1. Ba3CdTa2O9 in P-3m1, temperature: 300, mass of: Cd, mass: 24.3: Boltzmann equation in r2SCAN, with Cd's mass set to 24.3 Tr(κph)/3 at T = 300 K from the phonon Boltzmann equation at the r2SCAN level, with one atomic species assigned a different mass 2.25 W m⁻¹ K⁻¹, r2SCAN Boltzmann-transport lattice thermal conductivity κl along the best-conducting direction at 300 K after mass substitution on one element 2.56 W m⁻¹ K⁻¹, κ_lat along the lowest-conductivity axis (T = 300 K, BTE, r²SCAN, mass of one atomic species changed) 1.62 W m⁻¹ K⁻¹, r2SCAN-BTE phonon thermal conductivity anisotropy factor (highest/lowest direction) at 300 K after changing the atomic mass of one element 1.58, direction-averaged κL at 300 K without isotope scattering (r2SCAN phonon BTE, modified atomic mass for one element) 2.25 W m⁻¹ K⁻¹, mean fractional linewidth ⟨Γ/ω⟩ at T = 300 K from the phonon BTE (r2SCAN, one element assigned a different mass) 4.40 %
2. CdMnGa4S8 in P-4, temperature: 300, mass of: Cd, mass: 65.4: Boltzmann equation in r2SCAN+rVV10, with Cd's mass set to 65.4 (remark: without scattering by spins) Tr(κph)/3 at T = 300 K from the phonon Boltzmann equation at the r2SCAN level, with one atomic species assigned a different mass 9.03 W m⁻¹ K⁻¹, r2SCAN Boltzmann-transport lattice thermal conductivity κl along the best-conducting direction at 300 K after mass substitution on one element 10.83 W m⁻¹ K⁻¹, κ_lat along the lowest-conductivity axis (T = 300 K, BTE, r²SCAN, mass of one atomic species changed) 8.14 W m⁻¹ K⁻¹, r2SCAN-BTE phonon thermal conductivity anisotropy factor (highest/lowest direction) at 300 K after changing the atomic mass of one element 1.33, direction-averaged κL at 300 K without isotope scattering (r2SCAN phonon BTE, modified atomic mass for one element) 9.15 W m⁻¹ K⁻¹, BTE-calculated LTC along the a axis at 300 K using r2SCAN with one element assigned a different mass 8.14 W m⁻¹ K⁻¹
3. Si2Se in Cmcm, temperature: 300, mass of: Se, mass: 200.6: Boltzmann equation in r2SCAN+rVV10, with Se's mass set to 200.6 (remark: without scattering by electrons) Tr(κph)/3 at T = 300 K from the phonon Boltzmann equation at the r2SCAN level, with one atomic species assigned a different mass 14.64 W m⁻¹ K⁻¹, r2SCAN Boltzmann-transport lattice thermal conductivity κl along the best-conducting direction at 300 K after mass substitution on one element 22.55 W m⁻¹ K⁻¹, κ_lat along the lowest-conductivity axis (T = 300 K, BTE, r²SCAN, mass of one atomic species changed) 1.27 W m⁻¹ K⁻¹, r2SCAN-BTE phonon thermal conductivity anisotropy factor (highest/lowest direction) at 300 K after changing the atomic mass of one element 17.81, direction-averaged κL at 300 K without isotope scattering (r2SCAN phonon BTE, modified atomic mass for one element) 16.39 W m⁻¹ K⁻¹, BTE-calculated LTC along the a axis at 300 K using r2SCAN with one element assigned a different mass 20.10 W m⁻¹ K⁻¹
4. CuCdGaS3 in Cm, temperature: 300, mass of: Cd, mass: 69.7: Boltzmann equation in r2SCAN, with Cd's mass set to 69.7 Tr(κph)/3 at T = 300 K from the phonon Boltzmann equation at the r2SCAN level, with one atomic species assigned a different mass 6.75 W m⁻¹ K⁻¹, r2SCAN Boltzmann-transport lattice thermal conductivity κl along the best-conducting direction at 300 K after mass substitution on one element 7.75 W m⁻¹ K⁻¹, κ_lat along the lowest-conductivity axis (T = 300 K, BTE, r²SCAN, mass of one atomic species changed) 5.86 W m⁻¹ K⁻¹, r2SCAN-BTE phonon thermal conductivity anisotropy factor (highest/lowest direction) at 300 K after changing the atomic mass of one element 1.32, direction-averaged κL at 300 K without isotope scattering (r2SCAN phonon BTE, modified atomic mass for one element) 6.81 W m⁻¹ K⁻¹, mean fractional linewidth ⟨Γ/ω⟩ at T = 300 K from the phonon BTE (r2SCAN, one element assigned a different mass) 2.69 %
5. CaTa2O4 in Pbcm, temperature: 300, mass of: Ca, mass: 24.3: Boltzmann equation in r2SCAN, with Ca's mass set to 24.3 Tr(κph)/3 at T = 300 K from the phonon Boltzmann equation at the r2SCAN level, with one atomic species assigned a different mass 40.10 W m⁻¹ K⁻¹, r2SCAN Boltzmann-transport lattice thermal conductivity κl along the best-conducting direction at 300 K after mass substitution on one element 55.30 W m⁻¹ K⁻¹, κ_lat along the lowest-conductivity axis (T = 300 K, BTE, r²SCAN, mass of one atomic species changed) 12.12 W m⁻¹ K⁻¹, r2SCAN-BTE phonon thermal conductivity anisotropy factor (highest/lowest direction) at 300 K after changing the atomic mass of one element 4.56, direction-averaged κL at 300 K without isotope scattering (r2SCAN phonon BTE, modified atomic mass for one element) 40.55 W m⁻¹ K⁻¹, mean fractional linewidth ⟨Γ/ω⟩ at T = 300 K from the phonon BTE (r2SCAN, one element assigned a different mass) 0.55 %